Within r2SCAN meta-GGA, Cs4(N3)3Br (space group #131) is found to have a frequency of the highest optical mode at q = 0 neglecting LO–TO splitting of 2119 cm-1, a position of the strongest Raman peak between 120 and 400 cm⁻¹ of 126 cm-1, an absolute Raman efficiency of the dominant line in the 120–400 cm⁻¹ window of 338.3 10⁻⁹ per cm and steradian, a Raman efficiency summed over all non-longitudinal modes between 120 and 400 cm⁻¹ of 620.2 10⁻⁹ per cm and steradian and an integrated intensity of the strongest Raman peak between 120 and 400 cm⁻¹ relative to the whole spectrum of 29 %.